Calculated properties

Task: estimate the DFT-PBE result for alpha-tantalum.
Answer: volume of the unit cell (2 atoms) 36.64 Å³

Q: What does DFT-r2SCAN give for Ca3PdPt2 in Cmmm?
A: The volume of the unit cell is 252.2 Å³, the number of atoms in the cell is 12 and the volume per atom is 21.02 Å³.

Task: estimate the BLYP result for B2 YIn.
Answer: volume of the unit cell 56.06 Å³ and number of atoms in the cell 2

Q: What does DFT-PBEsol give for W2IrRu in Cmmm?
A: The volume of the unit cell (8 atoms) is 117.0 Å³.

Q: What does BLYP give for hexagonal Hf2Ti2Al3 in P6/mmm?
A: The volume of the unit cell is 130.9 Å³ and the number of formula units Z is 1.

Task: estimate the DFT-r2SCAN result for CrNi5Ir6 in C2/m.
Answer: volume of the unit cell (Z = 2) 302.2 Å³

Task: estimate the DFT-HSE06 result for monoclinic NbVB8 in C2/m.
Answer: volume of the unit cell (Z = 2) 167.6 Å³ and volume per atom 8.380 Å³

Q: What does WC give for orthorhombic BaLaNaS3 in Cmcm?
A: The volume of the unit cell (Z = 4) is 636.5 Å³.